r2SCAN + spin-orbit coupling gives tetragonal tantalum monophosphide (TaP) [I4_1md] (remark: The undoped crystal's own electrons and holes change the coefficient by 10 μV/K or more up to 10²⁰ per cm³ at 300 K, up to 10²⁰ at 600 K and up to 10²¹ at 900 K, and the second set's often at heavier doping and lower temperature too. Those values, of which some even have their sign reversed, hang on the overlap, and on giving electrons and holes the same relaxation time. r2SCAN can close a real gap. HSE06 gives these bands no gap) a undoped carriers of each sign (300 K) of 4.2e+19 per cm³, a undoped carriers of each sign (600 K) of 1e+20 per cm³ and a undoped carriers of each sign (900 K) of 2.1e+20 per cm³. BLYP predicts that tetragonal Sc4CSe2S [I-4m2] has a density of states within about 0.4 eV of the Fermi level of 0.418 states/eV per atom. r2SCAN predicts that rhombohedral WC2 [R-3m] has a density of states within about 0.2 eV of the Fermi level of 0.266 states/eV per atom, a mean Fermi velocity of 9.330 10⁵ m/s, a shear modulus (Hill average) of 130.2 GPa, a Young's modulus (Hill average) of 351.3 GPa, an elastic constant C11 of 767.4 GPa and an elastic constant C12 of 158.8 GPa. r2SCAN gives CoAg7 [I4/mmm] (remark: not the ground state) a lowest optical phonon at the zone centre (negative if imaginary) of 80.27 cm⁻¹. HSE06 gives trigonal Zn3Ir2 [P-3m1] a lowest optical phonon at the zone centre (negative if imaginary) of 90.91 cm⁻¹. r2SCAN+rVV10 predicts that Hf3TiTe8 [R-3m] has a shear modulus of 14.9 GPa, a Young's modulus of 37.8 GPa, a Poisson ratio of 0.26, a density of 7.19 g/cm³, a hydrostatic bulk modulus of 24.7 GPa and a universal anisotropy index of 3.4. r2SCAN+U gives orthorhombic PuLa3O8 [Cmcm] a volume of 14.8 Å³/atom. r2SCAN+rVV10 predicts that monoclinic C16H15NOS [Cc] has a quadrupole coupling size (N) of 4.27 MHz, a highest NQR line (N) of 3.35 MHz, a field gradient Vzz (S) of 16.3 ×10²¹ V/m², a field gradient's asymmetry (S) of 0.49, a quadrupole coupling size (S) of 27.3 MHz and a highest NQR line (S) of 14.2 MHz. r2SCAN+rVV10 gives orthorhombic Y2SeS2 [Immm] (at 300 K) a median free path (heat carriers) of 31 nm, a median speed (heat carriers) of 2.5 km/s and a median lifetime (heat carriers) of 14 ps. r2SCAN predicts that Ag3I2F [Cmcm] has a r2SCAN gap without the coupling of 1.95 eV. r2SCAN+rVV10 gives tetragonal InSb3 [P4/nmm] a reflectance (450 nm) of 72 %, a reflectance (550 nm) of 72 %, a reflectance (633 nm) of 68 % and a reflectance (650 nm) of 67 %. SevenNet-l3i5 (machine-learned potential) gives ScInN2 [P-4m2] a lowest optical phonon at the zone centre (negative if imaginary) of 152.2 cm⁻¹. r2SCAN gives tetragonal Sn3Pt4MgBa2 [P-4m2] a states at the Fermi level per eV per atom of its element (Ba 5d) of 0.64, a states at the Fermi level per eV per atom of its element (Pt 5d) of 0.32, a states at the Fermi level per eV per atom of its element (Sn 5s) of 0.049 and a states at the Fermi level per eV per atom of its element (Sn 5p) of 0.75. r2SCAN gives tetragonal Pd4Ca2GeP3 [P-4m2] a mean Bader basin volume (Ca) of 13.3 Å³, a mean Bader basin volume (Pd) of 18.8 Å³, a mean Bader basin volume (Ge) of 16.9 Å³ and a mean Bader basin volume (P) of 18.7 Å³. HSE06 gives B2 caesium auride (on the r2SCAN structure) a calculated least direct gap of 1.82 eV. HSE06, as a correction to r2SCAN+rVV10 gives the (110) facet of tetragonal AlCd2LiTe4 [I-42m] (remark: about 0.4 eV less on a face of like energy) a surface ionisation energy by HSE06 at the most stable face of 6.01 eV and a surface electron affinity by HSE06 of 3.38 eV.